First-principles data

Ba3Pd4Zn4 (I-43m, no. 217) by PBEsol => N(E) within ~0.4 eV of EF 0.559 states/eV per atom, isotropic shear modulus μ (Hill approximation) 23.25 GPa, Hill Young's modulus EH 62.48 GPa, C11 99.37 GPa, C12 50.11 GPa, C44 22.38 GPa
MgGeN2 (I-42d, no. 122), electrons in the conduction band by r2SCAN with spin–orbit coupling => maximum power factor divided by relaxation time at 300 K 2.0 ×10¹⁰ W/(m K² s), maximum power factor divided by relaxation time at 600 K 5.6 ×10¹⁰ W/(m K² s), maximum power factor divided by relaxation time at 900 K 10 ×10¹⁰ W/(m K² s)